DFT results

When YbHg2 (P6/mmm) is calculated with DFT-r2SCAN, the daylight through a 10 nm film is 30 %, the width of hyperbolic range is 0.14 eV and the mean interband ε2 from 800 to 2500 nm is 49. We ran DFT-r2SCAN on orthorhombic Au3LaCa2 (Cmmm, orthorhombic) and found that its daylight through a 10 nm film is 55 %, its width of hyperbolic range is 0.00 eV and its mean interband ε2 from 800 to 2500 nm is 26.